First-principles data

crystal, space group, case, theory, remark, result
Ca2Sb2O7, Imma, "Ca on Sb's site, site 4d at 0.25 0.25 0.75", r2SCAN with HSE06 band edges, further charges may be stable, N_unpaired (q = -1) 0.00; N_unpaired (q = -2) 1; N_unpaired (q = -3) 0.00
Ga2Al2N3P, Cm, -, HSE03+SOC, -, volume per atom 13.0 A^3/atom
La2Zn4GaAl3, P-4m2, "neutral La vacancy, 30-atom cell", r2SCAN, -, mean outward relaxation of the nearest neighbours around the defect -0.005 angstrom; greatest distance moved by any host atom 0.106 angstrom
AlBP2, P3m1, at 3 GPa, TM, -, volume per atom 15.3 A^3/atom
rhombohedral Ag6BaF12(10-11) surface, "R-3m, rhombohedral", "outermost layer Ag (out of AgF2), subsurface 2 F (out of AgF2) and 2 F", r2SCAN, -, surface formation energy 0.50 J/m²
Fe3Rh4In, P4/mmm, -, r2SCAN, -, average net Bader charge per Fe atom 0.69 e; average net Bader charge per Rh atom -0.67 e; average net Bader charge per In atom 0.62 e
orthorhombic Fe2OCl2, "Fddd, orthorhombic", -, r2SCAN+U, -, electron effective mass mn* (density of states) 2.4 m_0; Nc at room temperature 9.4e+19 cm^-3; separation between the lowest conduction band and the next one of the same spin 0.21 eV; effective mass of a hole (m*h) 8.5 m_0; hole density-of-states effective mass 13 m_0; 300 K effective density of valence-band states NV 1.2e+21 cm^-3
tetragonal TaSnInO6, "P4_2nm, tetragonal", -, r2SCAN, -, magnetization M 0.00 μ_B/atom
monoclinic La6Sb5Se, "C2/m, monoclinic", 121Sb Mössbauer parameters, r2SCAN+rVV10, -, mean isomer shift δ with respect to InSb 1.09 mm/s
triclinic C14H13ClN2PdS, "P-1, triclinic", -, r2SCAN+rVV10, -, modulus of the chlorine nuclear quadrupole coupling e²Qq/h 30.1 MHz; highest pure quadrupole resonance frequency of chlorine 15.4 MHz
orthorhombic IrFeZr, "Imma, orthorhombic", -, r2SCAN, -, volumetric mass density 11.83 g/cm^3; decomposition energy (negative if stable) 22 meV/atom; E_coh 6.45 eV atom⁻¹; electronic density of states at the Fermi level N(EF) 0.54 per eV per atom
monoclinic C2H8CdN2O4Te2, "P2_1/c, monoclinic", at 8 gigapascals, r2SCAN+rVV10, -, conduction-band effective mass 1.16 m_0
tetragonal GaIrMnTi, "I-4m2, tetragonal", -, r2SCAN, -, E above hull 28 meV/atom; E_coh 5.10 eV atom⁻¹; volumetric mass density 10.5 g/cm^3; SOC-corrected formation energy -0.624 eV atom⁻¹
a-SiO2-B2O3 (molar ratio 86.4:13.6), -, -, r2SCAN+rVV10, a learned potential made the glass, "cv (harmonic, 500 K) 1.01 J/g·K; cv (harmonic, 600 K) 1.09 J/g·K"
tetragonal In2CuAuTe4, "I-4, tetragonal", "substitutional Pt on the Au site, 1 out of 5", PET-MAD-S 1.6+D3(BJ) (machine-learned potential), -, substitutional energy 0.33 eV
monoclinic PuLi2Na3O6, "C2/m, monoclinic", -, r2SCAN, -, conduction-band effective mass 9.40 m_0
L12 Ni3Cr, -, -, r2SCAN, -, shortest Cr–Ni distance 2.49 angstrom
tetragonal SnAu4La2Ge3, "P-4m2, tetragonal", -, r2SCAN, -, real part of the dielectric function at 633 nm 0.33; imaginary part of the relative permittivity at 633 nm 21
triclinic AgGaI4O12, "P-1, triclinic", -, r2SCAN+rVV10, -, E above hull 0.0 meV/atom; E_coh 3.17 eV atom⁻¹; volumetric mass density 5.73 g/cm^3; SOC-corrected formation energy -0.588 eV atom⁻¹
MgZnGeO4, P4122, -, r2SCAN, -, ⟨V_Bader⟩(Mg) 4.5 Å3; ⟨V_Bader⟩(Zn) 10.7 Å3; ⟨V_Bader⟩(Ge) 6.1 Å3; ⟨V_Bader⟩(O) 12.6 Å3
cubic Co4TiMg(100) surface, "F-43m, cubic", "outermost layer half a plane of Mg, subsurface 2 Co", r2SCAN, -, surface formation energy 2.20 J/m²
monoclinic Zn4Cu5Pd, "C2/m, monoclinic", -, r2SCAN, -, hyperbolic window width 0.00 eV; avg. Im ε_inter for λ from 800 to 2500 nm 22
monoclinic VMgCsCl6, "C2, monoclinic", -, r2SCAN+U+rVV10, -, electron effective mass mn* (density of states) 4.9 m_0; Nc at room temperature 2.8e+20 cm^-3; separation between the lowest conduction band and the next one of the same spin 1.47 eV; energy of the opposite-spin conduction band minimum above the CBM 1.21 eV; effective mass of a hole (m*h) 17 m_0; hole density-of-states effective mass 12 m_0
monoclinic CuV2O6 (copper metavanadate), "C2/c, monoclinic", -, r2SCAN+U, -, heat of formation -1.98 eV atom⁻¹